Calculated properties

When monoclinic MgCoCm<sub>2</sub>O<sub>6</sub> (space group P2<sub>1</sub>/c, #14) is calculated with r2SCAN+U, the density ρ is 9.97 g/cc, the total magnetic moment is 0.00 μB per formula unit and the ΔH<sub>f</sub> (incl. SOC) is -2.731 eV/atom.

In experiments on N2H2O2 (solid, P21/c), the density is 1.81 g/cm³ (298 K). When monoclinic N<sub>2</sub>H<sub>2</sub>O<sub>2</sub> (space group C2/c, #15) is calculated with rev-vdW-DF2, the density ρ is 1.86 g/cc and the energy relative to the most stable decomposition products is 315 meV/atom.

We ran r2SCAN on glassy Ni<sub>76</sub>P<sub>24</sub> (remark: a learned potential made the glass) and found that its density ρ is 7.989 g/cc, its average coordination number is 11.647, its average bond length is 2.452 angstrom and its formation energy per atom is -0.338 eV/atom.

We ran r2SCAN+rVV10 on cubic Ru<sub>2</sub>NbIn (space group Fm-3m, #225) and found that its density ρ is 10.77 g/cc, its cohesive energy per atom is 6.08 eV/atom and its density of states at the Fermi level is 0.044 per eV per atom.

When tetragonal Pd<sub>5</sub>CuHg<sub>3</sub> (space group I4mm, #107) is calculated with r2SCAN, the density ρ is 13.61 g/cc, the energy relative to the most stable decomposition products is 11 meV/atom, the cohesive energy per atom is 3.05 eV/atom and the density of states at the Fermi level is 0.28 per eV per atom.

We ran r2SCAN on monoclinic Ba<sub>4</sub>RhAsBrCl (space group P2/m, #10) and found that its density ρ is 4.861 g/cc, its mean NN distance is 3.190 angstrom, its a-axis lattice constant is 8.010 angstrom, its cell length b is 4.637 angstrom, its cell length c is 8.196 angstrom and its conventional unit cell angle β is 109.0 degrees.

Experiment gives BaSi (Cmcm) a density of 4.433 g/cm³ (X-ray). When orthorhombic barium monosilicide (BaSi) (space group Cmcm, #63) is calculated with r2SCAN, the density ρ is 4.34 g/cc, the energy relative to the most stable decomposition products is -30 meV/atom, the cohesive energy per atom is 3.88 eV/atom and the density of states at the Fermi level is 0.24 per eV per atom.

We ran r2SCAN+rVV10 on monoclinic MgBe<sub>2</sub>Te<sub>3</sub> (space group Cc, #9) and found that its density ρ is 4.57 g/cc, its energy relative to the most stable decomposition products is 45 meV/atom and its cohesive energy per atom is 3.46 eV/atom.

When monoclinic La<sub>3</sub>Ga<sub>4</sub>Ge<sub>4</sub> (space group P2/m, #10) is calculated with r2SCAN, the density ρ is 6.30 g/cc, the energy relative to the most stable decomposition products is 9 meV/atom, the cohesive energy per atom is 4.21 eV/atom and the density of states at the Fermi level is 0.14 per eV per atom.

We ran r2SCAN on triclinic SrWN<sub>3</sub> (space group P1, #1) and found that its density ρ is 7.25 g/cc, its energy relative to the most stable decomposition products is 51 meV/atom and its cohesive energy per atom is 5.65 eV/atom.

We ran r2SCAN+rVV10 on trigonal Zn<sub>2</sub>InCrS<sub>5</sub> (space group P3m1, #156) and found that its density ρ is 4.16 g/cc, its energy relative to the most stable decomposition products is 131 meV/atom and its cohesive energy per atom is 3.62 eV/atom.

When amorphous Ge26Sb21Se30Te23 is calculated with r2SCAN+rVV10 (remark: a learned potential made the glass), the density ρ is 5.307 g/cc, the elastic modulus is 24.906 GPa, the average coordination number is 2.823, the average bond length is 2.653 angstrom and the formation energy per atom is -0.062 eV/atom.

We ran HSE06 on cubic Ba<sub>2</sub>TiSnO<sub>6</sub> (space group Fm-3m, #225) and found that its density ρ is 6.726 g/cc, its mean NN distance is 2.162 angstrom, its a-axis lattice constant is 8.096 angstrom, its avg. distance from Sn to its 6 NNs is 2.073 angstrom and its avg. distance from Ti to its 6 NNs is 1.974 angstrom.

We ran r2SCAN+rVV10 on Ge<sub>44</sub>Te<sub>50</sub>Se<sub>6</sub> glass (remark: a learned potential made the glass) and found that its density ρ is 5.46 g/cc.

We ran r2SCAN on Ca2YP (space group Ibam) and found that its density ρ is 2.48 g/cc, its energy relative to the most stable decomposition products is 92 meV/atom, its cohesive energy per atom is 3.76 eV/atom and its density of states at the Fermi level is 0.72 per eV per atom.

When amorphous Si67Zr17Al9Mg7 oxynitride with 28% N is calculated with r2SCAN+rVV10 (remark: a learned potential made the glass), the density ρ is 3.23 g/cc.

Experiment gives ZrTe2 (P-3m1) a density of 6.38 g/cm³. We ran optB86b-vdW on 1T-zirconium ditelluride and found that its density ρ is 6.45 g/cc, its energy relative to the most stable decomposition products is -51 meV/atom and its density of states at the Fermi level is 0.33 per eV per atom.

When hexagonal RbIrTe<sub>2</sub> (space group P6<sub>3</sub>/mmc, #194) is calculated with r2SCAN, the density ρ is 7.492 g/cc, the mean NN distance is 2.933 angstrom, the a-axis lattice constant is 4.129 angstrom, the cell length c is 16.00 angstrom and the mean bond length between the Rb site and its 6 nearest neighbours is 3.617 angstrom.

When monoclinic Mg<sub>2</sub>IrTcO<sub>6</sub> (space group P2<sub>1</sub>/c, #14) is calculated with r2SCAN, the density ρ is 7.08 g/cc, the cohesive energy per atom is 5.28 eV/atom and the density of states at the Fermi level is 0.199 per eV per atom.

We ran r2SCAN+rVV10 on Ac3TaO7 (space group Cmcm) and found that its density ρ is 8.98 g/cc, its energy relative to the most stable decomposition products is 20 meV/atom and its cohesive energy per atom is 7.25 eV/atom.

We ran r2SCAN on cubic MnCo<sub>7</sub> (space group Fm-3m, #225) and found that its density ρ is 8.69 g/cc, its cohesive energy per atom is 4.51 eV/atom and its density of states at the Fermi level is 0.69 per eV per atom.

When cubic Fe<sub>5</sub>O<sub>7</sub> (space group F-43m, #216) is calculated with r2SCAN+U, the density ρ is 4.13 g/cc and the energy relative to the most stable decomposition products is 165 meV/atom.

When cubic Mo<sub>7</sub>Tc (space group Im-3m, #229) is calculated with r2SCAN, the density ρ is 10.33 g/cc, the energy relative to the most stable decomposition products is 17 meV/atom, the cohesive energy per atom is 5.68 eV/atom and the density of states at the Fermi level is 0.71 per eV per atom.

We ran r2SCAN+rVV10 on 53HfO<sub>2</sub>·35BaO·12ZrO<sub>2</sub> glass (remark: a learned potential made the glass) and found that its density ρ is 7.14 g/cc.